r²SCAN gives V₃LaSr₃O₁₂ in Cm a volume of the conventional unit cell (Z = 4) of 1082 Å³.
r²SCAN+rVV10 predicts that CoO₈Cl₂ in R-3 has a volume of the conventional unit cell (hexagonal axes, 33 atoms) of 413.4 Å³.
PET-MAD-S 1.6+D3(BJ) (machine-learned potential) predicts that Se (selenium) in P3₂21 has a volume of the conventional unit cell of 264.2 Å³ and a number of atoms in the cell of 9.
SG4 gives Al₇Pd₅ in I4mm a volume of the conventional unit cell of 392.4 Å³ and a number of atoms in the cell of 24.